| crystal | symmetry | theory | result |
|---|---|---|---|
| Cs2Y2PaSe6 | C2/m, monoclinic | r²SCAN+rVV10 | unit cell volume (22 atoms) 767.1 Å³; volume per atom 34.87 Å³ |
| Ti3WIrCu5 | Amm2, orthorhombic | LDA | cell volume 261.6 Å³; number of atoms in the cell 20 |
| Mg2Si2As3P | C2, monoclinic | GGA-PBEsol | unit cell volume 362.7 Å³; number of formula units Z 2 |
| MgZn2S2Se | I-4m2 | PET-OMat-S (machine-learned potential) | cell volume (Z = 2) 267.5 Å³ |
| half-Heusler ScNiBi | - | GGA-PBEsol | cell volume V (12 atoms) 234.5 Å³ |
| CaLaCu4 | C2/m | r²SCAN | unit cell volume (Z = 4) 457.7 Å³ |
| Sc2O2Se | I4/mmm | rev-vdW-DF2 | unit cell volume 147.2 Å³; number of atoms in the cell 10; volume per atom 14.72 Å³ |
| ScPd6Cu | Fm-3m | r²SCAN | unit cell volume 479.0 Å³; number of atoms in the cell 32 |
| Ti3Al7 | P-4m2, tetragonal | r²SCAN | unit cell volume (20 atoms) 312.8 Å³ |
| antiperovskite Fe3SnN | - | GGA-PBE | volume of the conventional unit cell (5 atoms) 59.00 Å³ |
| Ba2ZnTeO6 | Fm-3m | GGA-PBE | unit cell volume (Z = 4) 564.1 Å³; volume per atom 14.10 Å³ |
| Cu3SbSe4 | I-42m, tetragonal | r²SCAN-L | unit-cell volume (16 atoms) 368.6 Å³ |
| CePdSn | P-62m, hexagonal | r²SCAN | unit cell volume (9 atoms) 210.2 Å³ |
| TiNbMnRu | F-43m, cubic | GGA-PBEsol | unit cell volume 225.5 Å³; number of formula units Z 4; volume per atom 14.09 Å³ |
| SrPdP | P63/mmc | r²SCAN | unit cell volume 132.2 Å³; number of atoms in the cell 6 |
| InO | P41212 | r²SCAN | cell volume 351.8 Å³; number of atoms in the cell 16 |
| ordered InP0.75As0.25 | P3m1, trigonal | r²SCAN | conventional cell volume (8 atoms) 211.3 Å³ |
| FrLaS2 | R-3m | r²SCAN+rVV10 | cell volume (hexagonal axes, Z = 3) 397.7 Å³; volume per atom 33.14 Å³ |
| CrMoNi8 | P4/m, tetragonal | SevenNet-l3i5 (machine-learned potential) | cell volume V 112.7 Å³; number of formula units Z 1; volume per atom 11.27 Å³ |
| TiHfCN | P4/mmm, tetragonal | GGA-PBEsol | unit cell volume 43.00 Å³; number of atoms in the cell 4 |
| Ba3CaH2S3 | P4/mmm, tetragonal | r²SCAN | unit-cell volume 238.9 Å³; number of atoms in the cell 9 |
| MnFeSn | Pnma, orthorhombic | GGA-PBEsol | volume of the conventional unit cell 173.9 Å³; number of formula units Z 4 |
| Si3C | P-3m1 | r²SCAN | unit cell volume 117.8 Å³; number of atoms in the cell 8 |
| Sr2EuI6 | C2/m | r²SCAN+rVV10 | volume of the unit cell 807.8 Å³; number of atoms in the cell 18 |
| CoNiPt4 | P4/mmm, tetragonal | r²SCAN | volume of the unit cell (6 atoms) 83.64 Å³; volume per atom 13.94 Å³ |
| LiCNi3 | Pm-3m, cubic | LDA | conventional cell volume 49.60 Å³; number of atoms in the cell 5; volume per atom 9.921 Å³ |
| MgCd2S2Se | Imm2, orthorhombic | HSE | cell volume 308.2 Å³; number of atoms in the cell 12 |
| Sc2RuCo | Fm-3m, cubic | GGA-PBEsol | cell volume 243.9 Å³; number of atoms in the cell 16 |
| Mg5ZnS6 | C2/m, monoclinic | r²SCAN | unit cell volume (Z = 2) 415.2 Å³; volume per atom 17.30 Å³ |
| AlPS4 | P-42c | r²SCAN+rVV10 | unit cell volume (Z = 2) 316.7 Å³; volume per atom 26.39 Å³ |
| Ir7Ge3Si | P-6m2, hexagonal | MACE-MPA-0 (machine-learned potential) | unit cell volume 168.4 Å³; number of formula units Z 1 |
| ThBi3 | Pm-3m, cubic | r²SCAN+rVV10 | volume of the conventional unit cell 119.5 Å³; number of formula units Z 1; volume per atom 29.87 Å³ |